Calculated properties

Y₃GaSi₃ [Imm2, orthorhombic]; DFT (r2SCAN); conventional cell volume 293.9 Å³; number of formula units Z 2
yttrium platinum antimonide (YPtSb) [F4̄3m, cubic]; PET-OMAD-S (machine-learned potential); unit-cell volume 278.8 Å³; number of atoms in the cell 12
GeC₇ [P4̄3m, cubic]; DFT (r2SCAN); volume of the conventional unit cell (8 atoms) 57.12 Å³; volume per atom 7.139 Å³
Mg₂Zn₂S₃Se [P3m1, trigonal]; WC; cell volume V 177.3 Å³; number of formula units Z 1
TiNbZr₄Zn₆ [I4/mmm, tetragonal]; hybrid DFT (HSE06); unit cell volume 422.1 Å³; number of atoms in the cell 24
La₄AsP₂Se [P2/m, monoclinic]; MACE-MPA-0 (machine-learned potential); cell volume V 227.2 Å³; number of formula units Z 1
NaFeTi₂F₁₁ [C2/m, monoclinic]; PBE+U; unit cell volume 402.6 Å³; number of formula units Z 2
Mo₂Si₂N₅ [R3m, rhombohedral]; DFT (r2SCAN); unit cell volume (hexagonal axes, Z = 3) 283.0 Å³
Cr3CN2 [P4/mmm]; DFT (r2SCAN); unit-cell volume (Z = 1) 58.50 Å³
KV₃Se₃ [P2₁/m, monoclinic]; DFT (r2SCAN); conventional cell volume (14 atoms) 319.1 Å³
yttrium orthoniobate (YNbO₄) [I4̄m2, tetragonal]; DFT (PBEsol); volume of the conventional unit cell 174.4 Å³; number of formula units Z 2; volume per atom 14.53 Å³
C₁₀H₁₀O₄ [P1̄, triclinic]; r2SCAN+rVV10; unit-cell volume (48 atoms) 430.6 Å³; volume per atom 8.970 Å³
Zr₄RhMn [I422, tetragonal]; PET-OMat-S (machine-learned potential); cell volume V 235.3 Å³; number of atoms in the cell 12
Mg₃In₂O₆ [Pmc2₁, orthorhombic]; DFT (r2SCAN); conventional cell volume 481.8 Å³; number of formula units Z 4
orthorhombic magnesium silicon nitride; PET-OMat-S (machine-learned potential); conventional cell volume 173.7 Å³; number of formula units Z 4
La₂YScO₆ [Pm, monoclinic]; DFT (PBE); conventional cell volume (10 atoms) 167.6 Å³
MoMnP [Pnma, orthorhombic]; DFT (r2SCAN); unit cell volume (12 atoms) 152.5 Å³; volume per atom 12.71 Å³
AlTlS₂ [P6₃/mmc, hexagonal]; PET-OMAD-S (machine-learned potential); unit-cell volume 161.0 Å³; number of formula units Z 2
SnSi₁₁ [Pmm2, orthorhombic]; DFT (PBEsol); unit cell volume (12 atoms) 252.7 Å³
Ta [Im-3m]; DFT (PBE); volume of the conventional unit cell (2 atoms) 36.67 Å³; volume per atom 18.34 Å³
C2HCl5 [Pnma]; MACE-MPA-0+D3(BJ) (machine-learned potential); unit-cell volume (32 atoms) 695.7 Å³; volume per atom 21.74 Å³
Ag₂SnSi [Pmn2₁, orthorhombic]; DFT (PBEsol); unit-cell volume 154.1 Å³; number of formula units Z 2
Ge₄S₅Te₃ [Pm, monoclinic]; PBE+D3(BJ); cell volume V 269.8 Å³; number of formula units Z 1
Ta₃Nb₃Ge₂ [R32, rhombohedral]; PET-OMAD-S (machine-learned potential); unit cell volume (hexagonal axes) 400.6 Å³; number of formula units Z 3; volume per atom 16.69 Å³